Computed values

Formula & Symmetry & System & Method & Remark & Result \\
\hline
Fe4Co3Pt & I4/mmm & - & PBEsol & - & density of states within about 0.2 eV of the Fermi level 0.847 states/eV per atom; spin polarisation near the Fermi level -63.48 %; largest spin moment on one atom 2.717 μB \\
strontium hydride (SrH$_{2}$) & Fm$\bar{3}$m & - & HSE06 & - & calculated band gap 1.7 eV \\
Be$_{4}$PoTe$_{3}$ & Pmn2$_{1}$ & H interstitial & the study of a defect (r²SCAN, against HSE06's band edges) & - & defect's formation energy in mid-gap, under the growth that favours it 1.36 eV \\
Ni-Au-Ag compound NiAu$_{4}$Ag & P4/mmm & sheared by +4.5% between the [100] and [001] axes & MACE-MPA-0 (machine-learned potential) & without LO-TO splitting & highest zone-center phonon frequency 182 cm⁻¹ \\
TiNbRhAu & P4mm & - & r²SCAN & - & states at the Fermi level per eV per atom of its element (Ti 3d) 1.48; states at the Fermi level per eV per atom of its element (Nb 4d) 1.31; states at the Fermi level per eV per atom of its element (Rh 4d) 0.50; states at the Fermi level per eV per atom of its element (Au 5d) 0.16 \\
Y2Cu2Al & P4/mbm & - & r²SCAN & - & colour CIELAB (L*) 77; colour CIELAB (a*) 3; colour CIELAB (b*) 0.00; colour CIELAB (C*) 3 \\
K$_{2}$O$_{9}$Si$_{3}$Ti & R3 & - & r²SCAN & - & electrons per atom (filled shells, K 3p) 6.0; band centre from the valence band top (filled shells, K 3p) -11.29 eV; electrons per atom (filled shells, Ti 3d) 1.9; band centre from the valence band top (filled shells, Ti 3d) -3.04 eV; electrons per atom (filled shells, Si 3p) 0.9; band centre from the valence band top (filled shells, Si 3p) -4.19 eV \\
CuLaSTe & P2$_{1}$/c & antisite S on the Te sublattice, growth conditions most conducive to defect formation & r²SCAN with HSE06 band edges & - & formation energy with Fermi level at valence band top (charge 0) 0.30 eV \\
C$_{18}$H$_{8}$N$_{4}$Se$_{2}$Te$_{2}$ & P$\bar{1}$ & - & r²SCAN+rVV10 & - & elastic constant (C44) 11.5 GPa; elastic constant (C55) 9.8 GPa; elastic constant (C66) 5.7 GPa; elastic constant (C14) 1.1 GPa; elastic constant (C15) 1.5 GPa; elastic constant (C16) 0.2 GPa \\
potassium mercury manganese chloride (KHg$_{2}$MnCl$_{8}$) & P$\bar{1}$ & - & r²SCAN+U+rVV10 shifted to the HSE06 gap & - & calculated onset above band gap 0.10 eV; onset of direct absorption at 10 per μm 3.02 eV; direct absorption at 589 nm 0.00 per μm; efficiency of an ideal solar cell 0.5 μm thick by direct absorption 14.3 % \\
In$_{0.75}$Ga$_{0.25}$As$_{0.625}$Sb$_{0.375}$/AlAs$_{0.125}$Sb$_{0.875}$ heterojunction on GaSb(001) & - & - & HSE06 + SOC & - & electron barrier from the first layer into the second 1.194 eV; hole barrier from the first layer into the second 0.210 eV; calculated first layer's gap 0.105 eV; calculated second layer's gap 1.508 eV \\
Heusler Cu$_{2}$InMn & - & - & r²SCAN & - & formation energy -0.1 eV per atom \\
yttrium cobalt carbide (YCoC$_{2}$) & Amm2 & - & r²SCAN & - & bulk modulus 179 GPa \\
rhombohedral BaCN$_{2}$ & - & hole carriers & HSE06 + SOC & - & Seebeck coefficient at 300 K (doping 1e+18 per cm³) 694 μV/K; Seebeck coefficient at 300 K (doping 1e+19 per cm³) 497 μV/K; Seebeck coefficient at 300 K (doping 1e+20 per cm³) 305 μV/K; Seebeck coefficient at 300 K (doping 1e+21 per cm³) 129 μV/K \\
ruthenium phosphide (RuP$_{4}$) & P2$_{1}$/c & (121)-oriented surface & r²SCAN & - & work function 5.1 eV \\
ordered In$_{0.2}$Al$_{0.8}$P$_{0.2}$As$_{0.8}$(010) slab & Cm & thickness t = 4.0 Å & PET-OMAD-S+D3(BJ) (machine-learned potential) & - & surface energy 0.9 J/m² \\